Computed values

Calculations on h-MnInO$_{3}$ [P6$_{3}$cm, hexagonal] with r2SCAN+U (remark: the magnetic order is undecided) yield a net moment per formula unit of 1.33 μB.
With DFT (r2SCAN), we obtain for Tb$_{6}$BeI$_{12}$ [R-3, rhombohedral] (remark: 4f moments left out) a net moment per formula unit of 0.00 μB.
Calculations on RuIrTaSe$_{6}$ [C2/m, monoclinic] with r2SCAN+rVV10 yield a net moment per formula unit of 0.00 μB.
Calculations on Mg3CuO4 [Cmmm] with AM05 (remark: other calculations of this phase find no net moment) yield a net moment per formula unit of 1.00 μB.
Calculations on TlBa2F8 [Imm2] with DFT (r2SCAN) yield a net moment per formula unit of 1.00 μB.
Calculations on CaHfNi$_{10}$ [P6/mmm, hexagonal] with vdW-DF2 (remark: another spin order may be lower) yield a net moment per formula unit of 1.48 μB.
Calculations on Fe$_{11}$Si$_{5}$ [Pm-3m, cubic] with DFT (r2SCAN) (remark: the magnetic order is undecided) yield a net moment per formula unit of 15.86 μB.
With DFT (r2SCAN), we obtain for Fe$_{4}$Ni$_{15}$Zn [P4/mmm, tetragonal] a net moment per formula unit of 22.32 μB.
Calculations on Ti$_{6}$Ga$_{3}$N$_{2}$ [P6$_{3}$/mcm, hexagonal] with DFT (r2SCAN) yield a net moment per formula unit of 0.00 μB.
Calculations on Ti$_{4}$FeCu$_{3}$ [P4/mmm, tetragonal] with DFT-PBEsol (remark: another spin order may be lower) yield a net moment per formula unit of 1.52 μB.
Calculations on CrMn$_{2}$S$_{3}$ [C2/m, monoclinic] with WC (remark: another spin order may be lower) yield a net moment per formula unit of 0.65 μB.
With r2SCAN+rVV10, we obtain for PtGe2Si3As2 [P-1] a net moment per formula unit of 0.00 μB.
Calculations on KCaBi [P6$_{3}$/mmc, hexagonal] with r2SCAN+rVV10 yield a net moment per formula unit of 0.00 μB.
Calculations on NaHf$_{3}$N$_{4}$ [P6$_{3}$/mmc, hexagonal] with DFT (r2SCAN) yield a net moment per formula unit of 0.00 μB.
Calculations on Ag2SnSeS2 [Imm2] with r2SCAN+rVV10 yield a net moment per formula unit of 0.00 μB.
Calculations on CaLa$_{5}$Si$_{12}$ON$_{21}$ [Cm, monoclinic] with hybrid DFT (HSE06) yield a net moment per formula unit of 0.00 μB.
Calculations on PaCo$_{2}$Be$_{2}$ [I4/mmm, tetragonal] with DFT-PBE yield a net moment per formula unit of 0.00 μB.
With r2SCAN+rVV10, we obtain for SnMo$_{2}$O$_{5}$ [C2/c, monoclinic] a net moment per formula unit of 0.00 μB.
Calculations on CoPtNi$_{4}$ [C2/m, monoclinic] with DFT (r2SCAN) (remark: another spin order may be lower) yield a net moment per formula unit of 5.28 μB.
Calculations on NaLuTi$_{2}$O$_{6}$ [Pmc2$_{1}$, orthorhombic] with DFT (r2SCAN) yield a net moment per formula unit of 0.00 μB.
With WC, we obtain for Co$_{3}$Ni$_{4}$Cu [P2/m, monoclinic] (remark: another spin order may be lower) a net moment per formula unit of 7.43 μB.
Calculations on Hf2BO [Fd-3m] with DFT (r2SCAN) yield a net moment per formula unit of 0.00 μB.
Calculations on Ba$_{2}$UMnS$_{6}$ [Fm-3m, cubic] with MGGAC (remark: another spin order may be lower) yield a net moment per formula unit of 5.00 μB.
With TM, we obtain for KCrOsO$_{6}$ [P312, trigonal] (remark: other calculations of this phase find no net moment) a net moment per formula unit of 2.95 μB.